hexagonal In6IrSb2 (#189) by r2SCAN+rVV10 => average Bader charge of Ir -1.37 e, average Bader charge of In 0.43 e, average Bader charge of Sb -0.60 e
monoclinic ZrO2 (#14), -3.6% strain along [010], no Poisson relaxation by r2SCAN meta-GGA => strain energy per atom 17.92 meV per atom, longitudinal stress in uniaxial tension (+) or compression (−) -11.99 GPa
tetragonal In4Mn3Cl10 (#139) by r2SCAN+U+rVV10 => mean atomic volume 25.9 Å³ per atom
trigonal TcAgRbCl6 (#163) by r2SCAN+rVV10 => mh (∥ ab) 48 m₀
R-3m KHoS2(0001) on R-3m NaHoS2(0001) by r2SCAN+rVV10 with HSE06 band edges (remark: 4f levels left out) => valence band offset Ev(KHoS2) − Ev(NaHoS2) 0.0328 eV, conduction band offset Ec(KHoS2) − Ec(NaHoS2) 0.103 eV
YMn4Al8 (I4/mmm) by r2SCAN meta-GGA => bulk modulus B 96 GPa
orthorhombic Pd5Mo (#65) by r2SCAN meta-GGA => net magnetization 0.00 μB/atom
amorphous Hf17.3Si10La7.3O65.5 by r2SCAN+rVV10 (remark: a learned potential made the glass; this method failed its lab check; its conductivities tend to be low) => Allen-Feldman thermal conductivity at 300 K 0.668 W/mK, thermal diffusivity at 300 K 0.299 mm²/s
monoclinic CrMnNa2Te4 (#10) by r2SCAN+rVV10 => occupation n_5p per Te atom 4.8, barycentre of the filled part of the Te 5p band referenced to the Fermi energy -2.68 eV
tetragonal Rh2BaGe2 (#139), neutral Rh vacancy, Rh-rich chemical potentials by r2SCAN meta-GGA => unrelaxed defect formation energy 2.50 eV, change in total magnetic moment 0.0 Bohr magnetons
trigonal VInPbCl6 (#149) by r2SCAN+U+rVV10 shifted to the HSE06 gap => theoretical E_onset − Eg 0.01 eV, direct absorption edge (α = 10 μm⁻¹) 3.42 eV, direct-transition absorption coefficient α(589 nm) 1.9 per μm, limiting efficiency of a 0.5-micrometre-thick solar cell based on the direct absorption spectrum 21.9 %
monoclinic Fe2BaS3 (#6), 3d5/2 core orbital of barium by HSE06 hybrid DFT => core-electron binding energy (CEBE) measured from the VB top 776.03 eV